CaCuAuSn2 [P1] / SOGGA / electronic density of states near the Fermi level (within about 0.4 eV) 0.387 states/eV per atom